Computed values

O in P42/mnm | HSE06 | sizes of the largest moments within atomic spheres (O) 0.56 μB
AgPbH2Cl8 in P-1 | r²SCAN+rVV10 | electron mass (at 2° from the normal to the ab plane) 6.9 m_e | electron mass (at 7° from [1−10]) 46 m_e
hexagonal antiperovskite BiBa3N, temperature: 600, bands: hse06, carriers: holes, doping: 19 | strained cells' levels (r²SCAN, without spin-orbit coupling) | holes' deformation potential 1.5 eV
Bi2Sr3 in R-3, #148, at 600 K | r²SCAN+rVV10 (remark: metallic, and in good metals electrons carry most of the heat; the lattice part leaves out scattering by electrons, so may be too high) | lattice thermal conductivity 0.53 W/(m K) | isotopically pure lattice thermal conductivity 0.53 W/(m K) | lattice thermal conductivity in 100 nm grains 0.45 W/(m K) | lattice thermal diffusivity 0.51 mm²/s | isochoric heat capacity 1.04 MJ/(m³ K) | heat capacity weighted anharmonic linewidth percent of frequency 4.2
NbCoNi4 in F-43m | r²SCAN | site moments (Nb) -0.22 μB | site moments (Co) 1.81 μB | site moments (Ni) 0.21 μB
Sn2Sc in Cmcm, #63 | PBEsol | energy of formation -0.57 eV/atom
La3In5TaO14 in P321 | r²SCAN | energy of formation -2.51 eV/atom
TaLa2KO6 in C2/m, #12 | r²SCAN | electrons per atom (filled shells, K 3p) 5.9 | band centre from the valence band top (filled shells, K 3p) -11.97 eV | electrons per atom (filled shells, La 5d) 1.1 | band centre from the valence band top (filled shells, La 5d) -2.06 eV | electrons per atom (filled shells, La 4f) 0.2 | band centre from the valence band top (filled shells, La 4f) -1.00 eV
PbCPH6Br3 in Pm, #6 | r²SCAN+rVV10 | calculated least direct gap with spin-orbit coupling 1.00 eV
Ga8Co3Mn in P4/mmm, #123, (1 0 0) surface | r²SCAN | surface energy 1.23 J/m2
AuAc2As2O in C2/m, #12 | r²SCAN | mean Bader charge (Ac) 2.00 e | mean Bader charge (Au) -0.60 e | mean Bader charge (As) -0.97 e | mean Bader charge (O) -1.45 e
Bi3La10Te3 in P-62m, #189 | r²SCAN+rVV10 | states at the Fermi level 0.69 per eV per atom
B6P in R-3m, #166, electrons | r²SCAN+SOC | highest power factor over relaxation time (300 K) 11 ×10¹⁰ W/(m K² s) | highest power factor over relaxation time (600 K) 30 ×10¹⁰ W/(m K² s) | highest power factor over relaxation time (900 K) 57 ×10¹⁰ W/(m K² s)
InCuS2 in Pnma, #62 | HSE06 | lattice constant a 12.90 Å | lattice constant b 3.839 Å | lattice constant c 6.323 Å | density 5.143 g/cm³ | mean distance to the nearest neighbour 2.319 Å | shortest distance between two atoms 2.217 Å; vs observed: InCuS2 (roquesite, I-42d): density 4.8 g/cm³ (calculated from X-ray cell)
GaBP2 in P-4m2, #115, -1% uniaxial strain along [001] | r²SCAN | lowest optical phonon at the zone centre (negative if imaginary) 183.6 cm⁻¹ | mean lattice thermal conductivity at 300 K 83.20 W/(m K) | lattice thermal conductivity across the c axis at 300 K 91.56 W/(m K) | lattice thermal conductivity along the c axis at 300 K 66.49 W/(m K) | mean lattice thermal conductivity at 300 K with a single isotope of each element 90.66 W/(m K)
Sn3Rh4La2Sb in P-4m2, #115 | r²SCAN | mean Bader charge (La) 1.61 e | mean Bader charge (Rh) -0.97 e | mean Bader charge (Sn) 0.22 e | mean Bader charge (Sb) 0.00 e